Calculated properties

Os2P2Sr in I4/mmm; PBE; total magnetic moment per atom 0.00 μB/atom
CuAlS2 (copper aluminium disulphide) in F-43m; r2SCAN; total magnetic moment per atom 0.00 μB/atom
F2OPa in P6_3/mmc; r2SCAN (remark: the magnetic order is undecided); total magnetic moment per atom 0.00 μB/atom
CaO5SiV in Cc; r2SCAN+U; total magnetic moment per atom 0.00 μB/atom